Computed values

* Al5Ge5V2 in Cmcm, no. 63: r2SCAN energy above the hull (EAH) 60 meV atom⁻¹, crystal binding energy relative to isolated atoms 4.04 eV/atom, total DOS at the Fermi energy 0.29 per eV per atom, band value of the electronic specific heat coefficient 8.3 mJ/(mol K²), density 5.07 g/cm^3
* CaNbO3 in R-3c, no. 167: r2SCAN energy above the hull (EAH) 85 meV atom⁻¹, crystal binding energy relative to isolated atoms 6.44 eV/atom, total DOS at the Fermi energy 0.31 per eV per atom, band value of the electronic specific heat coefficient 3.70 mJ/(mol K²), density 4.86 g/cm^3
* Si4Ta2V3 in P2_1/c, no. 14: r2SCAN energy above the hull (EAH) 12 meV atom⁻¹, crystal binding energy relative to isolated atoms 6.00 eV/atom, total DOS at the Fermi energy 0.62 per eV per atom, band value of the electronic specific heat coefficient 13.14 mJ/(mol K²), density 8.37 g/cm^3, ΔHf (incl. SOC) -0.600 eV/atom
* Pt2Ag3Au2 in C2/m: r2SCAN energy above the hull (EAH) 50 meV atom⁻¹, crystal binding energy relative to isolated atoms 3.86 eV/atom, total DOS at the Fermi energy 0.28 per eV per atom, band value of the electronic specific heat coefficient 4.69 mJ/(mol K²), density 15.77 g/cm^3, ΔHf (incl. SOC) -0.017 eV/atom
* Mg6Ag2Zn in P-3m1: r2SCAN energy above the hull (EAH) 44 meV atom⁻¹, crystal binding energy relative to isolated atoms 2.04 eV/atom, total DOS at the Fermi energy 0.29 per eV per atom, band value of the electronic specific heat coefficient 6.12 mJ/(mol K²), density 4.12 g/cm^3
* Al4Ga2Sr in Cmmm, no. 65: r2SCAN energy above the hull (EAH) 69 meV atom⁻¹, crystal binding energy relative to isolated atoms 3.36 eV/atom, total DOS at the Fermi energy 0.39 per eV per atom, band value of the electronic specific heat coefficient 6.44 mJ/(mol K²), density 4.02 g/cm^3
* Y3Ir2Ga9 in Immm: r2SCAN energy above the hull (EAH) 64 meV atom⁻¹, crystal binding energy relative to isolated atoms 4.42 eV/atom, total DOS at the Fermi energy 0.25 per eV per atom, band value of the electronic specific heat coefficient 8.1 mJ/(mol K²), density 8.61 g/cm^3, ΔHf (incl. SOC) -0.688 eV/atom
* Al5Ir6Ti in Immm, no. 71: r2SCAN energy above the hull (EAH) 21 meV atom⁻¹, crystal binding energy relative to isolated atoms 6.48 eV/atom, total DOS at the Fermi energy 0.25 per eV per atom, band value of the electronic specific heat coefficient 7.0 mJ/(mol K²), density 13.48 g/cm^3, ΔHf (incl. SOC) -1.003 eV/atom
* La5Pd5Ag2 in C2/m: r2SCAN energy above the hull (EAH) 74 meV atom⁻¹, crystal binding energy relative to isolated atoms 4.49 eV/atom, total DOS at the Fermi energy 0.61 per eV per atom, band value of the electronic specific heat coefficient 17.3 mJ/(mol K²), density 8.03 g/cm^3
* Nb2Pd9Sc in P4/mmm, no. 123: r2SCAN energy above the hull (EAH) 60 meV atom⁻¹, crystal binding energy relative to isolated atoms 5.02 eV/atom, total DOS at the Fermi energy 0.64 per eV per atom, band value of the electronic specific heat coefficient 18.0 mJ/(mol K²), density 10.66 g/cm^3
* CaLa2MgN in P4/mmm: r2SCAN+rVV10 energy above the hull (EAH) 39 meV atom⁻¹, crystal binding energy relative to isolated atoms 4.12 eV/atom, total DOS at the Fermi energy 0.84 per eV per atom, band value of the electronic specific heat coefficient 9.95 mJ/(mol K²), density 4.43 g/cm^3
* EuCo2As2 in I4/mmm: r2SCAN energy above the hull (EAH) 0.0 meV atom⁻¹, crystal binding energy relative to isolated atoms 4.13 eV/atom, total DOS at the Fermi energy 0.52 per eV per atom, band value of the electronic specific heat coefficient 6.10 mJ/(mol K²), density 8.29 g/cm^3
* Au3Cu in I4/mmm, no. 139: r2SCAN energy above the hull (EAH) 17 meV atom⁻¹, crystal binding energy relative to isolated atoms 3.56 eV/atom, total DOS at the Fermi energy 0.26 per eV per atom, band value of the electronic specific heat coefficient 2.44 mJ/(mol K²), density 16.82 g/cm^3, ΔHf (incl. SOC) -0.027 eV/atom [expt.: Au3Cu (phase not stated): formation enthalpy = -16.1 kJ/mol (298 K)]
* CaNi9Sr2 in R-3m, no. 166: r2SCAN energy above the hull (EAH) 62 meV atom⁻¹, crystal binding energy relative to isolated atoms 3.96 eV/atom, total DOS at the Fermi energy 0.70 per eV per atom, band value of the electronic specific heat coefficient 19.8 mJ/(mol K²), density 6.86 g/cm^3
* Pd2TiZr3 in P4mm, no. 99: r2SCAN energy above the hull (EAH) 19 meV atom⁻¹, crystal binding energy relative to isolated atoms 5.45 eV/atom, total DOS at the Fermi energy 0.67 per eV per atom, band value of the electronic specific heat coefficient 9.54 mJ/(mol K²), density 7.78 g/cm^3
* B4Co4Tm in P4_2/nmc, no. 137: r2SCAN energy above the hull (EAH) 0.0 meV atom⁻¹, total DOS at the Fermi energy 0.34 per eV per atom, band value of the electronic specific heat coefficient 7.20 mJ/(mol K²), density 8.76 g/cm^3, total magnetization excluding 4f moments 0.00 μB per formula unit
* Ag6PdY2 in C2/m, no. 12: r2SCAN energy above the hull (EAH) 68 meV atom⁻¹, crystal binding energy relative to isolated atoms 3.56 eV/atom, total DOS at the Fermi energy 0.38 per eV per atom, band value of the electronic specific heat coefficient 8.01 mJ/(mol K²), density 8.85 g/cm^3
* Fe2Pd7 in Fmmm, no. 69: r2SCAN energy above the hull (EAH) 0.0 meV atom⁻¹, crystal binding energy relative to isolated atoms 4.38 eV/atom, total DOS at the Fermi energy 0.51 per eV per atom, band value of the electronic specific heat coefficient 10.71 mJ/(mol K²), density 10.9 g/cm^3
* BaCu2Zn5 in Immm, no. 71: r2SCAN energy above the hull (EAH) 98 meV atom⁻¹, crystal binding energy relative to isolated atoms 2.25 eV/atom, total DOS at the Fermi energy 0.49 per eV per atom, band value of the electronic specific heat coefficient 9.28 mJ/(mol K²), density 6.66 g/cm^3
* Ba13Mg2 in P-1, no. 2: r2SCAN energy above the hull (EAH) 21 meV atom⁻¹, crystal binding energy relative to isolated atoms 1.99 eV/atom, total DOS at the Fermi energy 0.83 per eV per atom, band value of the electronic specific heat coefficient 29.4 mJ/(mol K²), density 3.34 g/cm^3
* AlCu3La4 in Pmm2, no. 25: r2SCAN energy above the hull (EAH) 59 meV atom⁻¹, crystal binding energy relative to isolated atoms 4.05 eV/atom, total DOS at the Fermi energy 0.93 per eV per atom, band value of the electronic specific heat coefficient 17.52 mJ/(mol K²), density 6.17 g/cm^3
* La8P3OSe4 in R-3m: r2SCAN+rVV10 energy above the hull (EAH) 72 meV atom⁻¹, crystal binding energy relative to isolated atoms 5.84 eV/atom, total DOS at the Fermi energy 0.38 per eV per atom, band value of the electronic specific heat coefficient 14.4 mJ/(mol K²), density 6.02 g/cm^3
* Sc4GaSnC2 in P-6m2: r2SCAN energy above the hull (EAH) 48 meV atom⁻¹, crystal binding energy relative to isolated atoms 5.39 eV/atom, total DOS at the Fermi energy 0.16 per eV per atom, band value of the electronic specific heat coefficient 2.96 mJ/(mol K²), density 4.60 g/cm^3, ΔHf (incl. SOC) -0.712 eV/atom
* Cd4F12K3 in Im-3, no. 204: r2SCAN energy above the hull (EAH) 16 meV atom⁻¹, crystal binding energy relative to isolated atoms 3.44 eV/atom, total DOS at the Fermi energy 0.33 per eV per atom, band value of the electronic specific heat coefficient 14.8 mJ/(mol K²), density 4.12 g/cm^3